Calculated properties

| crystal | space group | method | result |
|---|---|---|---|
| Au3Tm | #59 | PET-OMat (a learned potential that was trained on PBE), at its own relaxed structure and not DFT's | volume of the unit cell (Z = 2) 157.1 Å³ |
| orthorhombic Cu2GeSe3 | Imm2 | DFT-PBEsol | volume of the unit cell 253.9 Å³; number of formula units Z 2 |
| Cd3NiPdPtZr3 | #189 | DFT-PBEsol | volume of the unit cell 325.0 Å³; number of formula units Z 2; volume per atom 18.06 Å³ |
| Ag2GeTe3 | #9 | DFT (r2SCAN) | volume of the unit cell (24 atoms) 751.0 Å³ |
| Mn4MgS6 | #148 | DFT-PBEsol | volume of the unit cell (hexagonal axes, 33 atoms) 502.1 Å³ |
| Ru2RhAl4 | R-3m | DFT (r2SCAN) | volume of the unit cell (hexagonal axes, Z = 3) 307.7 Å³; volume per atom 14.65 Å³ |
| AlGa2Sb3 | #157 | PET-OMat-S (machine-learned potential) | volume of the unit cell 361.4 Å³; number of formula units Z 2; volume per atom 30.11 Å³ |
| ZrSiC2 | P3m1 | DFT-PBE | volume of the unit cell 107.7 Å³; number of formula units Z 2 |
| TaLa3Se7 | #63 | DFT-PBEsol | volume of the unit cell (44 atoms) 1134 Å³; volume per atom 25.77 Å³ |
| Sr3O2S | #164 | DFT-PBEsol | volume of the unit cell 118.9 Å³; number of atoms in the cell 6; volume per atom 19.81 Å³ |
| layered CrLiO2 | #166 | r2SCAN+U | volume of the unit cell (hexagonal axes) 104.8 Å³; number of atoms in the cell 12 |
| Tl2Na5Cl7 | #65 | DFT (r2SCAN) | volume of the unit cell (Z = 2) 705.9 Å³ |
| TcVN4H4 | #51 | r2SCAN+rVV10 | volume of the unit cell (20 atoms) 151.8 Å³ |
| Ga5NP4 | #44 | r2SCAN+rVV10 | volume of the unit cell 361.0 Å³; number of formula units Z 2 |
| CaRbSbI6 | #149 | DFT-PBEsol | volume of the unit cell 420.7 Å³; number of atoms in the cell 9; volume per atom 46.74 Å³ |
| Bi2TlIn | #156 | DFT-PBEsol | volume of the unit cell 156.5 Å³; number of atoms in the cell 4 |
| CuLaBa3As4 | #7 | DFT (r2SCAN) | volume of the unit cell 2284 Å³; number of atoms in the cell 72 |
| Zr3TiC2Sn2 | #156 | PET-OMAD-S (machine-learned potential) | volume of the unit cell 134.5 Å³; number of atoms in the cell 8 |
| Ti3C2O | C2/m | MACE-MPA-0 (machine-learned potential) | volume of the unit cell (24 atoms) 242.2 Å³; volume per atom 10.09 Å³ |
| Y4Ge2N | #139 | DFT-PBEsol | volume of the unit cell 310.7 Å³; number of atoms in the cell 14; volume per atom 22.19 Å³ |
| Mo3AlC2 | P63/mmc | DFT-PBEsol | volume of the unit cell (Z = 2) 146.7 Å³; volume per atom 12.23 Å³ |
| NpK3O2F5 | #88 | DFT (r2SCAN) | volume of the unit cell (88 atoms) 1491 Å³ |
| orthorhombic tridymite (SiO2) | #20 | DFT (LDA) | volume of the unit cell (Z = 8) 350.9 Å³ |
| Cd2LuSbO6 | C2/m | PBEsol+D3 | volume of the unit cell (Z = 2) 250.0 Å³ |